DFT results

Formula	Space group	Case	Method	Calculated band gap [eV]	observed
AgMn2S4	Fd-3m	-	HSE06 hybrid DFT	0.00	-
Be2Hg4Se5Te	P3m1	-	HSE12s	0.00	-
ceria (CeO2)	-	at the r2SCAN geometry	r2SCAN0	4.55	band gap 3.2 eV (approximate value)
Cs4Ce3ThTe8	R-3m	-	HSE06 hybrid DFT	0.00	-
CH5N5O	Fdd2	-	HSE06 hybrid DFT	5.16	-
In2ZrF6	P-3m1	-	r2SCAN+rVV10	3.37	-
EuScSi2O7	C2	-	r2SCAN meta-GGA	0.58	-
Sc4SnBiN2	P-6m2	-	HSE12s	0.00	-